Computed values

formula & space group & theory & remark & total spin moment [μB per formula unit] \\
\hline
PuSnBr6 & C2/m & r2SCAN+rVV10 & - & 0.00 \\
Zr4As3Te2 & P-3m1 & GGA-PBEsol & - & 0.00 \\
Sr2FeTaO6 & P2_1/c, No. 14 & TASK & not the ground state & 5.0 \\
Ni2Pd3 & I4/mmm, No. 139 & r²SCAN & - & 2.82 \\
FrIrF6 & R-3, No. 148 & rev-vdW-DF2 & another spin order may be lower & 2.0 \\
Ni4Be3H & I-4m2, No. 119 & r²SCAN & - & 0.00 \\
KNaRuOsO6 & R-3 & r2SCAN+rVV10 & - & 0.00 \\
Cs2NaMoF6 & Fm-3m, No. 225 & LDA & other calculations of this phase find no net moment & 3.0 \\